C-type Y<sub>2</sub>O<sub>3</sub>, N-for-O substitution (N<sub>O</sub>) by r2SCAN with HSE06 band edges -> full width at half maximum of the emission band at 300 K for electron capture at charge 0 0.64 eV
BiPS<sub>4</sub> [No. 73], S self-interstitial (S<sub>i</sub>) by r2SCAN+rVV10 with HSE06 band edges -> full width at half maximum of the emission band at 300 K for electron capture at charge +1 0.37 eV
monoclinic Ga<sub>2</sub>O<sub>3</sub>, Ti-for-Ga substitution (Ti<sub>Ga</sub>), Wyck. 4i, x/a = 0.34, y/b = 0, z/c = 0.19 by HSE06 hybrid DFT (remark: further charges may be stable) -> FWHM at 300 K of the luminescence from hole capture by a centre of charge 0 0.68 eV
SrMg3TiN4 [I41/a], Ho on Sr's site by r2SCAN with HSE06 band edges (remark: further charges may be stable) -> FWHM at 300 K of the luminescence from hole capture by a centre of charge 0 0.41 eV
Y(SeO<sub>3</sub>)F [No. 11], N-for-O substitution (N<sub>O</sub>), 2e site (0.08, 0.25, 0.48) by r2SCAN with HSE06 band edges -> full width at half maximum of the emission band at 300 K for electron capture at charge 0 0.62 eV
Sc<sub>6</sub>MoO<sub>12</sub> [No. 148], Mo antisite on the Sc site (Mo<sub>Sc</sub>) by r2SCAN with HSE06 band edges (remark: further charges may be stable) -> FWHM at 300 K of the luminescence from hole capture by a centre of charge +2 0.67 eV
Ga7AlAs8 [F-43m], O on As's site, site 16e at 0.38 0.38 0.38 by r2SCAN with HSE06 band edges -> full width at half maximum of the emission band at 300 K for electron capture at charge +1 0.30 eV
alpha-Si3N4 [P31c], interstitial Mg by HSE06 hybrid DFT (remark: further charges may be stable) -> FWHM at 300 K of the luminescence from hole capture by a centre of charge +1 0.66 eV
ferroelectric LiTaO<sub>3</sub>, Ta antisite on the Li site (Ta<sub>Li</sub>) by DD-RSH-CAM -> FWHM at 300 K of the luminescence from hole capture by a centre of charge +3 0.75 eV
SrSeO3 [P21/c], N on O's site, site 4e at 0.35 -0.06 0.77 by r2SCAN+rVV10 with HSE06 band edges (remark: further charges may be stable) -> full width at half maximum of the emission band at 300 K for electron capture at charge 0 0.66 eV
K<sub>3</sub>NbSe<sub>4</sub> [No. 62], Ba-for-K substitution (Ba<sub>K</sub>), 8d site (0.06, 0.55, 0.29) by r2SCAN+rVV10 with HSE06 band edges (remark: further charges may be stable) -> FWHM at 300 K of the luminescence from hole capture by a centre of charge 0 0.35 eV
Al<sub>3</sub>O<sub>3</sub>N [No. 166], Al antisite on the N site (Al<sub>N</sub>) by r2SCAN with HSE06 band edges -> FWHM at 300 K of the luminescence from hole capture by a centre of charge +1 0.80 eV
ordered Mg<sub>0.125</sub>Zn<sub>0.875</sub>O [No. 8], N-for-O substitution (N<sub>O</sub>), 2a site at (0.28, 0, 0.67) by r2SCAN with HSE06 band edges -> FWHM at 300 K of the luminescence from hole capture by a centre of charge -1 0.40 eV
BaSi6ON8 [Imm2], Al on Si's site, site 4d at 0 0.34 0.46 by r2SCAN with HSE06 band edges (remark: further charges may be stable) -> full width at half maximum of the emission band at 300 K for electron capture at charge 0 0.65 eV
Sr<sub>6</sub>YRh(BO<sub>3</sub>)<sub>6</sub> [No. 148], N-for-O substitution (N<sub>O</sub>), Wyck. 18f, x/a = 0.04, y/b = 0.16, z/c = 0.39 by r2SCAN with HSE06 band edges -> FWHM at 300 K of the luminescence from hole capture by a centre of charge -1 0.69 eV
tilasite (CaMg(AsO<sub>4</sub>)F), Cl-for-O substitution (Cl<sub>O</sub>), Wyck. 8f, x/a = 0.18, y/b = 0.44, z/c = 0.92 by r2SCAN with HSE06 band edges -> FWHM at 300 K of the luminescence from hole capture by a centre of charge -1 0.78 eV
Ca<sub>5</sub>MgTe<sub>6</sub> [No. 12], Te vacancy (V<sub>Te</sub>), Wyck. 4i, x/a = 0.26, y/b = 0, z/c = 0.74 by r2SCAN+rVV10 with HSE06 band edges (remark: further charges may be stable) -> FWHM at 300 K of the luminescence from hole capture by a centre of charge +1 0.43 eV
Al<sub>2</sub>BiSb [No. 122], O-for-Bi substitution (O<sub>Bi</sub>) by r2SCAN+rVV10 with HSE06 band edges -> full width at half maximum of the emission band at 300 K for electron capture at charge +1 0.30 eV
majindeite (Mg<sub>2</sub>Mo<sub>3</sub>O<sub>8</sub>), Re-for-Mo substitution (Re<sub>Mo</sub>) by r2SCAN with HSE06 band edges (remark: further charges may be stable) -> FWHM at 300 K of the luminescence from hole capture by a centre of charge 0 0.40 eV
LaMg<sub>2</sub>NbN<sub>4</sub> [No. 31], Co-for-Mg substitution (Co<sub>Mg</sub>) by r2SCAN with HSE06 band edges -> full width at half maximum of the emission band at 300 K for electron capture at charge +1 0.48 eV
ScGa7N8 [Cm], N vacancy, site 2a at 0.76 0 0.65 by DD-RSH-CAM (remark: further charges may be stable) -> full width at half maximum of the emission band at 300 K for electron capture at charge +2 0.53 eV
hexagonal Rb2ThF6 [#189], Th_Rb by r2SCAN with HSE06 band edges -> FWHM at 300 K of the luminescence from hole capture by a centre of charge +2 0.55 eV
ordered Mg<sub>0.25</sub>Cd<sub>0.75</sub>S [No. 215], Li-for-Cd substitution (Li<sub>Cd</sub>) by r2SCAN+rVV10 with HSE06 band edges -> full width at half maximum of the emission band at 300 K for electron capture at charge 0 0.48 eV
HfO2 [Pca21], K on Hf's site by r2SCAN with HSE06 band edges -> full width at half maximum of the emission band at 300 K for electron capture at charge -2 0.77 eV